Calculations on Mn₂FeGa₃ (No. 123) with TPSS (remark: doubtful; other calculations of this phase find no net moment) yield a total magnetic moment per formula unit of 2.84 μB.
With DFT-r2SCAN, we obtain for CaGaSiH (No. 164) a total magnetic moment per formula unit of 0.00 μB.
With AM05, we obtain for RhCo3Pt2 (P2/m) (remark: another spin order may be lower) a total magnetic moment per formula unit of 6.83 μB.
Calculations on Os₈Al₄Ge₃Si₆ (No. 9) with DFT-r2SCAN yield a total magnetic moment per formula unit of 0.00 μB.
Calculations on LiNiBe₂ (No. 225) with DFT-r2SCAN yield a total magnetic moment per formula unit of 0.00 μB.
Calculations on Cs₇AsS₂ (No. 71) with HSE06+D3 yield a total magnetic moment per formula unit of 0.00 μB.
With DFT (LDA), we obtain for AsFeNi₂O₆ (No. 146) (remark: other calculations of this phase find no net moment) a total magnetic moment per formula unit of 5.06 μB.
Calculations on K₃SnSe₃ (No. 14) with DFT-r2SCAN yield a total magnetic moment per formula unit of 0.00 μB.